DFT results

1. TiPdAuIn (F-43m), Mössbauer signal from 197Au nuclei: DFT (r2SCAN) quadrupole splitting (Au) 0.00 mm/s
2. YMg2Au (F-43m), Mössbauer signal from 197Au nuclei: DFT (r2SCAN) quadrupole splitting (Au) 0.00 mm/s